Simulation summary

Task: estimate the hybrid DFT (HSE06) result for LaY2In3O9 in P63.
Answer: total magnetic moment 0.00 μB per formula unit

Q: What does DFT (r2SCAN) give for SrMg₃Ga in P2₁/m, monoclinic?
A: The magnetic moment is 0.00 μB/formula unit.

Q: What does DFT (PBE) give for TaNi₂ in I4/mmm, tetragonal?
A: The magnetic moment per formula unit is 0.00 μB.

Q: What does SCAN give for WReSe4 in P-6m2 (remark: another spin order may be lower)?
A: The net magnetic moment is 0.94 μB per formula unit.

Q: What does r²SCAN+rVV10 give for Ba₂Cu₃O₄Cl₂ in I4/mmm, tetragonal?
A: The net magnetic moment is 0.97 μB per formula unit.

Q: What does r²SCAN+rVV10 give for CuH4BO4Cl in P4/n (remark: the magnetic order is undecided)?
A: The total magnetic moment is 0.00 μB/formula unit.

Task: estimate the DFT (PBEsol) result for zircon-type holmium vanadate (remark: other calculations of this phase find no net moment).
Answer: total spin moment 4.00 μB per formula unit

Task: estimate the DFT (r2SCAN) result for Mn2CrAl in Fm-3m.
Answer: total spin moment 4.38 μB per formula unit

Task: estimate the DFT (r2SCAN) result for CuMnInSe2 in Cm.
Answer: net magnetic moment 0.00 μB/formula unit

Q: What does vdW-DF-cx give for Cr₂TiNbN₄ in Cm, monoclinic?
A: The net magnetic moment per f.u. is 0.00 Bohr magnetons.

Task: estimate the r²SCAN+rVV10 result for La3GeP in Pmmn.
Answer: total magnetic moment 0.69 μB per formula unit

Task: estimate the DFT (r2SCAN) result for Na6BaI8 in Fm-3m.
Answer: magnetic moment per formula unit 0.00 μB

Task: estimate the r²SCAN+rVV10 result for VCrB₄ in Pmma, orthorhombic (remark: another spin order may be lower).
Answer: magnetic moment 2.15 μB per formula unit

Task: estimate the DFT (r2SCAN) result for NaWSi₂ in Cmcm, orthorhombic.
Answer: magnetic moment 0.00 μB per formula unit

Task: estimate the rMS-RPBEl result for FeMnPtPd2Ni3 in Pm (remark: another spin order may be lower).
Answer: net moment per formula unit 10.10 μB

Q: What does DFT (r2SCAN) give for VMo₇Ge₄Si₁₂ in P4/mmm, tetragonal?
A: The net magnetic moment per f.u. is 0.00 Bohr magnetons.